DFT results

Tl4WO5 (I4/m)
functional: r2SCAN shifted to the HSE06 gap
calculated onset energy in excess of the band gap E_g: 0.28 eV
direct absorption onset at α = 10 μm⁻¹: 3.34 eV
direct absorption coefficient at 589 nm: 0.00 per μm
ideal solar cell efficiency for a 0.5 μm thick absorber with direct absorption only: 6.3 %